Ba₆N₃IBr₂ (P-3m1) was studied in r2SCAN+rVV10, where its electrons per atom (filled shells, Ba 5p) equals 6.0, its band centre from the valence band top (filled shells, Ba 5p) equals -12.66 eV, its electrons per atom (filled shells, N 2p) equals 4.8, its band centre from the valence band top (filled shells, N 2p) equals -0.51 eV, its electrons per atom (filled shells, I 5p) equals 5.7 and its band centre from the valence band top (filled shells, I 5p) equals -3.34 eV.
Mg₄AgSn (C2/c) was studied in r²SCAN, where its electrons per atom (filled shells, Ag 4d) equals 9.9, its band centre from the Fermi level (filled shells, Ag 4d) equals -5.72 eV, its electrons per atom (filled shells, Sn 5s) equals 1.8, its band centre from the Fermi level (filled shells, Sn 5s) equals -7.48 eV, its electrons per atom (filled shells, Sn 5p) equals 4.2 and its band centre from the Fermi level (filled shells, Sn 5p) equals -2.65 eV.